La$_{4}$Bi$_{2}$S$_{9}$ in #62, S-on-Bi antisite, 4c position, (x, y, z) = (0.06, 0.25, 0.57) by HSE06 → transition level ε(+1/-1) measured from the VBM 0.71 eV, transition level ε(+1/-1) measured down from the CBM 0.99 eV
YSc$_{4}$In$_{3}$N$_{8}$ in #6, neutral Sc monovacancy (site 3 of 4), 32-atom cell, chemical potentials of the pure elements by PET-OMat-S (machine-learned potential) → E$_{form}$ 8.56 eV
Ge2Se3 in R-3m, at 300 K by r2SCAN+rVV10 → median speed of heat-carrying phonons along the lowest-κ direction 1.5 km s⁻¹, median phonon scattering time for heat-carrying modes in the direction of poorest heat conduction 27 ps
Ti$_{2}$Mn$_{2}$FeSn in #164, double counting: fixed, bands: pbesol, kelvin: 600 by PBEsol+DMFT at 600 K with a fixed double counting → minimum of the magnetic-ion character at the VBM and at the CBM (DMFT, 0 if gapless or if the gap is set by a wide band) 0.00 %
C$_{2}$H$_{6}$S$_{2}$ in #14 by HSE06 → calculated energy band gap 4.88 eV
Zr$_{3}$RhPdAuZn$_{3}$ in #174 by r2SCAN → modulus of the zinc nuclear quadrupole coupling e²Qq/h 7.53 MHz, frequency of the uppermost Zn NQR line 1.99 MHz
kotulskite (PdTe), (0001) plane strained biaxially by +1%, remaining dimensions unchanged by N12 → lowest q = 0 optical phonon frequency ν$_{opt}$ (minus sign if imaginary) 70.47 cm-1
MgZrRh4Zn2 in P4/mmm by r2SCAN → absorption cross section per unit volume of a small sphere in water from 400 to 700 nm 13 μm²/μm³, absorption cross section per unit volume of a small sphere in water from 700 to 1350 nm 5.9 μm²/μm³
NdPd2Sb in P63/mcm, no. 193, NM calculation by r2SCAN+rVV10 (remark: 4f levels left out) → calculated energy band gap 0.00 eV
Sr$_{2}$GaSbO$_{6}$ in #87, Ga-on-Sb antisite, growth conditions most conducive to defect formation by r2SCAN with HSE06 band edges → E$_{form}$ (E$_{F}$ at midgap) 2.05 eV
C$_{28}$H$_{18}$N$_{6}$O$_{10}$Zn$_{2}$ in #2 by r2SCAN + spin-orbit coupling → spin-splitting energy ΔE (VB) 0.00 meV, spin-splitting parameter α of the valence band 0.00 eV Å, spin-orbit-induced spin splitting in the conduction band 0.00 meV, coefficient α of the linear-in-k spin splitting in the conduction band 0.00 eV Å
thortveitite-type Y$_{2}$Si$_{2}$O$_{7}$, Ag at the Si position, 1/6 substitution by GAM → calculated largest eigenvalue gap in the neighborhood of the Fermi level 3.597 eV, calculated E$_{gap}$ (HOMO-LUMO) 0.352 eV
InGaZnO$_{4}$ in #10, defect pair of a Ga-on-Zn antisite and an In monovacancy, ordered alloy structure by PBE0 (remark: the host may rearrange around Ga_Zn–v_In(+1); Ga_Zn–v_In can rearrange into a lower defect; the host may rearrange around v_In(0)) → binding energy of the complex for (Ga$_{\mathrm{Zn}}$–V$_{\mathrm{In}}$)$^{+1}$ from Ga$_{\mathrm{Zn}}^{+1}$ + V$_{\mathrm{In}}^{0}$ (> 0 is attractive) 0.01 eV
PbIn$_{2}$PuO$_{8}$ in #65 by r2SCAN shifted to the HSE06 gap → calculated blueshift of the absorption onset from the bandgap 0.34 eV, energy at which direct absorption first reaches 10 per micrometre 3.24 eV, α$_{dir}$(589 nm) 0.31 per μm, η$_{max}$ of an ideal 0.5 μm thick solar cell (direct transitions only) 14.3 %
MgPt$_{4}$Ga$_{2}$Al in #166 by r2SCAN → absorption cross section per unit volume of a small sphere in water from 400 to 700 nm 24 μm²/μm³, absorption cross section per unit volume of a small sphere in water from 700 to 1350 nm 3.4 μm²/μm³
La$_{4}$CoO$_{8}$ in #65 by spin-polarised G0W0 from HSE06 (with r2SCAN+U's spin-orbit coupling added) → conduction band edge spin splitting (HSE06+G0W0 with SOC) 0.44 eV, E$_{g}$ (HSE06+G0W0+SOC) 2.77 eV, HSE06+G0W0+SOC energy of the lowest empty d level relative to the conduction band minimum 0.00 eV
Ca$_{3}$Rh$_{8}$B$_{6}$ in #69, dilute O at the B position by r2SCAN (remark: with a chemical potential of -1.11 eV for the replaced atom) → impurity solution energy relative to its pure element -2.79 eV
BaPdAs$_{2}$ in #63 by r2SCAN → density of states at the Fermi level 0.30 per eV per atom
Ce5Mn2B6 in R-3m by r2SCAN → nearest-neighbour spacing d(B–B) 1.78 Å, minimum manganese–boron bond distance d$_{min}$ 2.20 Å, minimum cerium–boron bond distance d$_{min}$ 2.76 Å, minimum cerium–manganese bond distance d$_{min}$ 2.91 Å
La4Ni3Ir in Pmm2 by r2SCAN → density of states at the Fermi level 0.71 per eV per atom
GaAl2(PO4)3 in C2 by r2SCAN (remark: signs depend on the cell's orientation) → frequency-doubling coefficient d$_{16}$ 0.54 pm/V, frequency-doubling coefficient d$_{22}$ -0.47 pm/V, frequency-doubling coefficient d$_{14}$ 0.23 pm/V, frequency-doubling coefficient d$_{23}$ -0.05 pm/V
Ca$_{5}$Ni$_{4}$ in #12 by r2SCAN (remark: metallic, and in good metals electrons carry most of the heat) → Pugh's ductility index (B/G) 2.09, P-wave velocity V$_{P}$ 4.25 km s⁻¹, shear wave velocity 2.30 km s⁻¹, mean sound speed 2.56 km s⁻¹, Debye characteristic temperature 269 K, theoretical minimum κ$_{L}$ 0.61 W/(m K)
Ca$_{2}$Au$_{4}$ZnSi$_{3}$ in #115 by r2SCAN → N_3d(E$_{F}$) of Ca in states/(eV·Ca atom) 0.40, N_5d(E$_{F}$) of Au in states/(eV·Au atom) 0.11, N_3d(E$_{F}$) of Zn in states/(eV·Zn atom) 0.008, N_3p(E$_{F}$) of Si in states/(eV·Si atom) 0.46
WP4O13 in P-1 by r2SCAN+rVV10 shifted to the HSE06 gap → long-wavelength index of refraction 1.87, electronic contribution to the dielectric constant 3.48, real refractive index (589 nm) 1.94, optical birefringence (λ → ∞) 0.132, refractive-index anisotropy at 589 nm 0.168, Abbe value 15
θ-Al$_{2}$O$_{3}$, interstitial Cr diffusion, neutral, unpaired electrons: 4 by r2SCAN → E$_{m}$ along [0 1 0] 0.09 eV, upper-bound estimate of the (2 0 1) in-plane migration energy barrier 2.52 eV, upper limit on E$_{mig}$ for 3D diffusion 2.58 eV
LaNiPO in #129 by r2SCAN → shear modulus G 49.7 GPa, elastic modulus (E) 129 GPa, Poisson ratio 0.29, ρ$_{calc}$ 6.13 g/cm3, bulk modulus of elasticity 101 GPa, universal anisotropic index 0.46
Mg2SnS4 in Pnma, Sn on Mg's site, site 4a at 0 0 0 by r2SCAN with HSE06 band edges (remark: further charges may be stable) → no. of unpaired e⁻ (charge +2) 0.00, no. of unpaired e⁻ (charge +1) 1, no. of unpaired e⁻ (charge 0) 0.00
Zr$_{2}$NbSn in #123 by r2SCAN → imaginary part of the interband dielectric function at 3 eV 16, imaginary part of the interband dielectric function at 5 eV 9.9
SrB$_{4}$S$_{7}$ in #31, (110) slab, outermost layer B, subsurface S, from the bulk band edges by HSE06 → surface electron affinity 2.88 eV
film of crystalline Ta$_{3}$ZrN$_{4}$ on amorphous Al$_{2}$O$_{3}$, with 2 O/nm² at the interface by r2SCAN with HSE06 band edges (remark: a learned potential made the glass; doubtful) → φ$_{Bp}$ 3.10 eV
Cs$_{2}$CeAs$_{2}$O$_{6}$ in #12 by r2SCAN+rVV10 → n(Cs 5p) per atom summed over filled states 5.9, occupied Cs 5p band centre relative to the VBM -7.40 eV, n(Ce 5d) per atom summed over filled states 1.5, occupied Ce 5d band centre relative to the VBM -3.59 eV, n(Ce 4f) per atom summed over filled states 0.9, occupied Ce 4f band centre relative to the VBM -1.81 eV
ordered Mg$_{0.5}$Cd$_{0.25}$Zn$_{0.25}$Se in #121, holes in the valence band by HSE06 + spin-orbit coupling → (PF/τ)_max (300 K) 8.4 ×10¹⁰ W/(m K² s), (PF/τ)_max (600 K) 27 ×10¹⁰ W/(m K² s), (PF/τ)_max (900 K) 48 ×10¹⁰ W/(m K² s)